First-principles data

* PdBr2 (palladium(II) bromide) in C2/c: r2SCAN+rVV10 heat capacity at constant volume (50 K) 32.4 J/(mol K), heat capacity at constant volume (100 K) 54.0 J/(mol K), heat capacity at constant volume (200 K) 67.8 J/(mol K), heat capacity at constant volume (298 K) 71.4 J/(mol K), heat capacity at constant volume (600 K) 74.1 J/(mol K), heat capacity at constant volume (1000 K) 74.4 J/(mol K)